Calculated properties

At the r²SCAN level, LaPt3Si (I4mm) shows a field gradient Vzz (La) of 2.79 ×10²¹ V/m², a field gradient's asymmetry (La) of 0.00, a quadrupole coupling size (La) of 13.9 MHz, a highest NQR line (La) of 2.98 MHz, a field gradient Vzz (Si) of -2.52 ×10²¹ V/m² and a field gradient's asymmetry (Si) of 0.00.
At the r²SCAN+rVV10 level, CsGe2SbCl8 (P-1) shows a formation energy of -1.2 eV/atom.
At the r²SCAN+rVV10 level, Fr2YbAgCl6 (Fm-3m) shows an energy above hull of 0.0 meV/atom and a density of 5.26 g/cm³.
According to HSE, N on O's site next to N on O's site in cubic Sc2O3 (Ia-3) (remark: the host may rearrange around N_O–N_O(+4)) has a net spin moment (charge +4) of 0 μB.
According to r²SCAN, La2Ag3Zn (#8) has a phonon-limited resistivity at 300 K along the best direction in r2SCAN of 46.98 μΩ cm.
At the r²SCAN+rVV10 level, Hg(NO3)(OH) (P21/c) (remark: elastically unstable) shows an elastic constant (C11) of 75.7 GPa, an elastic constant (C12) of 31.4 GPa, an elastic constant (C13) of 31.9 GPa, an elastic constant (C22) of 71.1 GPa, an elastic constant (C23) of 30.4 GPa and an elastic constant (C33) of 50.6 GPa.
At the r²SCAN level, HfNi14Ga (#123) shows an electrons per atom (filled shells, Hf 5d) of 3.3, a band centre from the Fermi level (filled shells, Hf 5d) of -3.40 eV, an electrons per atom (filled shells, Ni 3d) of 8.8, a band centre from the Fermi level (filled shells, Ni 3d) of -2.20 eV, an electrons per atom (filled shells, Ga 4s) of 1.3 and a band centre from the Fermi level (filled shells, Ga 4s) of -7.83 eV.
According to SevenNet-0 (machine-learned potential), PtCo5Ni4 (#156) has a bulk modulus of 205 GPa.